Computed values

We ran r2SCAN on monoclinic Ag<sub>3</sub>NpS<sub>4</sub> (P2/c) and found that its sizes of spin moments (with spin-orbit coupling, Np) is 2.72 μB.
When α'-distrontium silicate (Pnma) is calculated with r2SCAN, the mean electronic permittivity is 3.10.
When tetragonal FeCo<sub>2</sub>Ge (P4/mmm) (+0.8% (001) biaxial strain) is calculated with PBEsol, the density of states within about 0.2 eV of the Fermi level is 0.757 states/eV per atom, the mean Fermi velocity is 2.621 10⁵ m/s, the spin polarisation near the Fermi level is -52.18 %, the largest spin moment on one atom is 2.720 μB, the magnetocrystalline anisotropy (positive for an easy axis) is -0.054 meV/atom and the magnetocrystalline anisotropy per volume (positive for an easy axis) is -0.762 MJ/m³.
When an orthorhombic K<sub>3</sub>Na<sub>2</sub>I<sub>5</sub>(010) slab (Immm) (10.3 Å slab) is calculated with HSE06, the surface electron affinity is 1.59 eV.